We ran HSE06+SOC on Al<sub>8</sub>C<sub>3</sub>N<sub>4</sub> in R-3m and found that its σ<sub>a</sub>/τ (undoped, 300 K) is 70 ×10¹⁸ per Ω m s, its σ<sub>a</sub>/τ (undoped, 600 K) is 71 ×10¹⁸ per Ω m s and its σ<sub>a</sub>/τ (undoped, 900 K) is 72 ×10¹⁸ per Ω m s. When the SnSr<sub>2</sub>GeTe<sub>4</sub>(001) surface in P2/m (terminated by a half layer of SnGe, with 2 Te beneath) is calculated with r²SCAN+rVV10, the average surface stress (f<sub>xx</sub> + f<sub>yy</sub>)/2 (positive in tension) is 0.0 N/m. When Cs2Li2CeSe4 in C2/m is calculated with r²SCAN+rVV10, the theoretical VBM–CBM gap is 0.9 eV. When Fe<sub>3</sub>O<sub>10</sub>P<sub>2</sub> in P2<sub>1</sub>/c is calculated with r²SCAN+U, the stiffness matrix element C<sub>46</sub> is 2.9 GPa. We ran DFT (r2SCAN) on MnP-type palladium monosilicide and found that its magnetic moment is 0.0 μB per atom. When a small electron polaron in alpha-dimagnesium tricarbide is calculated with DFT (r2SCAN) (remark: no self-trapped carrier was found), the trapping energy is 0.00 eV. When GaAl4Sb5 in Imm2 is calculated with HSE06+SOC, the thermoelectric power of the undoped crystal parallel to the a axis at 900 K is -287 μV K⁻¹ and the intrinsic S<sub>cc</sub>(900 K) is -109 μV K⁻¹. We ran DFT (r2SCAN) on Mo<sub>3</sub>WNbTa in P2<sub>1</sub>/m and found that its EFG tensor eigenvalue V<sub>zz</sub> for Ta is 5.14 ×10²¹ V/m², its electric field gradient asymmetry η at the tantalum nucleus is 0.06, its magnitude of e²qQ/h at the Ta site is 394 MHz, its highest-frequency Ta NQR line is 84.4 MHz, its EFG tensor eigenvalue V<sub>zz</sub> for Nb is 1.27 ×10²¹ V/m² and its electric field gradient asymmetry η at the niobium nucleus is 0.68. When C<sub>5</sub>H<sub>5</sub>NCl<sub>2</sub> in P2<sub>1</sub>/m is calculated with r²SCAN+rVV10, the stiffness matrix element C<sub>11</sub> is 18.7 GPa, the stiffness matrix element C<sub>12</sub> is 9.4 GPa, the stiffness matrix element C<sub>13</sub> is 20.6 GPa, the stiffness matrix element C<sub>22</sub> is 25.3 GPa, the stiffness matrix element C<sub>23</sub> is 8.0 GPa and the stiffness matrix element C<sub>33</sub> is 33.3 GPa. We ran r²SCAN+rVV10 on a-Si<sub>0.57</sub>Al<sub>0.36</sub>Ca<sub>0.07</sub>O<sub>1.75</sub> (remark: a learned potential made the glass) and found that its gravimetric density is 2.492 g/cm3, its modulus of elasticity in tension is 81.428 GPa, its average coordination number of the cations is 4.226, its avg. bond length is 1.757 Å and its formation energy E<sub>f</sub> is -3.057 eV/atom. When trititanium pentaoxide (Ti<sub>3</sub>O<sub>5</sub>) in P1 is calculated with r²SCAN+U, the electron effective mass is 4.30 mₑ. We ran DFT (r2SCAN) on the In<sub>2</sub>PdSr(010) surface in Cmcm (Sr-terminated, with 2 In beneath) and found that its displacement of surface strontium atoms away from the middle of the slab is -0.20 Å. When TmCaNaF<sub>6</sub> in P3 is calculated with DFT (r2SCAN) (remark: 4f levels left out), the distance to the convex hull is 0.0 meV/atom and the volumetric mass density is 5.42 g/cm3. When BeTe(110) deposited on hexagonal GaN(11-20) is calculated with r²SCAN+rVV10, the ideal work of separation (W<sub>sep</sub>) is 1.16 J/m², the closest atomic contact across the interface is 1.57 Å and the interface dipole is 0.417 eV. We ran hybrid DFT (HSE06) on HfSrP<sub>2</sub> in R3m and found that its theoretical VBM–CBM gap is 0.0 eV. We ran DFT (r2SCAN) on RuPd in P-3m1 (2 + 2 superlattice) and found that its DOS near E<sub>F</sub> (about ±0.4 eV) is 1.091 states/eV per atom. We ran r²SCAN+rVV10 on AlYSe<sub>3</sub> in Pm and found that its one-dimensional rms displacement of Y atoms at 0 K is 0.043 Å, its one-dimensional rms displacement of Al atoms at 0 K is 0.053 Å and its one-dimensional rms displacement of Se atoms at 0 K is 0.046 Å. When SnSeTe in P-3m1 is calculated with HSEsol, the DOS near E<sub>F</sub> (about ±0.2 eV) is 0.437 states/eV per atom. When HgCuAgGeSe<sub>4</sub> in I-4 (-1% biaxial strain in the (100) plane) is calculated with DFT (r2SCAN), the c-axis length is 11.22 Å, the volumetric mass density is 6.403 g/cm3, the mean nearest-neighbour distance is 2.460 Å, the shortest bond length from Ag to its first coordination sphere is 2.618 Å, the distance from silver to the furthest atom in its first coordination sphere is 2.623 Å and the out-of-plane strain normal to (100) is 1.359 %. When In<sub>8</sub>Pd<sub>6</sub>Li in R-3 is calculated with DFT (r2SCAN), the volume is 20 A^3/atom. We ran DFT (r2SCAN) on the NiYBC(101) surface in P4/nmm (Y-terminated, with Ni beneath) and found that its average surface stress (f<sub>xx</sub> + f<sub>yy</sub>)/2 (positive in tension) is 0.6 N/m. We ran r²SCAN+U on AgCr3O8 in C2/m (at 600 K) and found that its a-axis lattice thermal conductivity of a single 100 nm grain is 1.4 W/mK, its b-axis lattice thermal conductivity of a single 100 nm grain is 2.0 W/mK and its lattice thermal conductivity along the c axis within a single 100 nm grain is 0.85 W/mK. We ran DFT (r2SCAN) on ZnCeAsO in P4/nmm and found that its intraband plasma frequency is 0.36 eV, its root-mean-square Fermi velocity is 1.33 ×10⁵ m/s, its ρ<sub>0λ</sub> product is 698 ×10⁻¹⁶ Ω m², its plasma frequency along the direction where it is lowest is 0.16 eV, its highest plasma frequency ω<sub>p</sub> in any direction is 0.42 eV and its ρ × λ (best axis) is 525 ×10⁻¹⁶ Ω m². When chalcopyrite BeGeP<sub>2</sub> (at 600 K) is calculated with DFT (r2SCAN), the 50% thermal conductivity accumulation frequency at 100 nm grain size is 103 cm^-1 and the 90% thermal conductivity accumulation frequency at 100 nm grain size is 249 cm^-1.